{"compound": "CaRhPtO6", "space_group": "P312", "method": "GGA-PBEsol", "unit cell volume [Å³]": 113.7, "number of formula units Z": 1}